| compound | symmetry | method | average formation energy E_f for a vacancy set [eV] |
|---|---|---|---|
| ZrSn2 | Fddd | r²SCAN | 1.82 |
| ZrRh3Ge2 | P6_3/mmc | r²SCAN | 1.48 |
| UFeSi | Pnma | r²SCAN | 1.85 |
| Hf3Si2 | P4/mbm | r²SCAN | 2.69 |
| MgRuSi | Pnma | r²SCAN | 2.12 |
| Sc2FeCo3 | R-3m | r²SCAN | 2.18 |
| Co2Ni7 | P-31m | r²SCAN | 1.58 |
| Co7NiSi16 | Fm-3m | r²SCAN | 1.87 |
| MnCoGe | Pnma | r²SCAN | 1.27 |
| ZrMn6AlSn5 | P-6m2 | r²SCAN | 1.18 |